Al2HgSe2 in #164 by r2SCAN+rVV10 => cell volume V (5 atoms) 129.7 Å³, volume per atom 25.93 Å³